Calculated properties

We ran HSE06 + spin-orbit coupling on negative charge carriers (e⁻) in tetragonal In2S3 and found that its maximum power factor per unit relaxation time (PF/τ) at 300 K is 1.7 ×10¹⁰ W/(m K² s), its maximum power factor per unit relaxation time (PF/τ) at 600 K is 4.7 ×10¹⁰ W/(m K² s) and its maximum power factor per unit relaxation time (PF/τ) at 900 K is 8.3 ×10¹⁰ W/(m K² s).

When the (100) surface of InAl2P2As (I-4m2) (4.0 Å film) is calculated with r2SCAN, the surface formation energy is 0.69 J/m2.

We ran r2SCAN on Ca8Mg5Zn (Cmmm) (at 4 GPa) (remark: doubtful) and found that its length of lattice vector a is 5.132 angstrom, its cell parameter along the b axis is 30.16 angstrom and its lattice parameter c is 5.131 angstrom.

When Sc2Pd2Ga3Ge (Cm) is calculated with r2SCAN, the real part ε_1 of the complex permittivity for 633 nm light is 2.0 and the ε_2 at 633 nm is 22.